Formula & Symmetry & System & Functional & Remark & Result & experiment \\
\hline
Sc$_{4}$SbTe$_{4}$ & #12 & - & r²SCAN+rVV10 & - & C$_{46}$ -6.5 GPa & - \\
CrTeSe$_{4}$ & #12 & - & r²SCAN+rVV10 & - & C$_{46}$ -11.9 GPa & - \\
Sc$_{2}$Hf$_{4}$C$_{7}$ & #139 & - & DFT (r2SCAN) & - & calculated band gap 0.00 eV & - \\
Rb$_{2}$PuI$_{2}$Cl$_{4}$ & #12 & - & r²SCAN+rVV10 shifted to the HSE06 gap & - & refractive index along the b axis at 589 nm 1.94; principal index of refraction at λ = 589 nm with vibration direction 17° from c 1.96; 589 nm refractive index along an indicatrix axis inclined at 51° to a 2.26 & - \\
BeSnAsP & I212121 & - & DFT (r2SCAN) & - & dimensionless Fröhlich coupling strength for electrons 0.183; electron polaron binding energy E$_{p}$ 6.5 meV; electron effective mass including polaronic renormalisation 0.34 m0; dimensionless Fröhlich hole–phonon coupling constant 0.147; polaron binding energy E$_{p}$ (holes) 5.3 meV; polaron effective mass m$_{p}$* (holes) 0.24 m0 & - \\
CuNb$_{2}$O$_{6}$ & #16 & - & r²SCAN+U & - & calculated band gap 1.65 eV & CuNb2O6 (phase not stated): band gap = 1.9 eV \\
AlOsO$_{4}$ & #109 & - & hybrid DFT (HSE06) & - & calculated band gap 1.37 eV & - \\
Ag$_{2}$GeS$_{3}$ & #44 & conduction electrons & r²SCAN + SOC & The undoped crystal's own electrons and holes change the coefficient by 10 μV/K or more up to 10¹⁸ per cm³ at 300 K, up to 10¹⁹ at 600 K and up to 10¹⁹ at 900 K, and the second set's often at heavier doping and lower temperature too. Those values hang on the gap, and on giving electrons and holes the same relaxation time. r2SCAN usually makes a gap too narrow. HSE06 gives these bands a gap of 0.80 eV & peak thermoelectric power factor per relaxation time at room temperature 9.6 ×10¹⁰ W/(m K² s); peak thermoelectric power factor per relaxation time at 600 K 25 ×10¹⁰ W/(m K² s); peak thermoelectric power factor per relaxation time at 900 K 39 ×10¹⁰ W/(m K² s) & - \\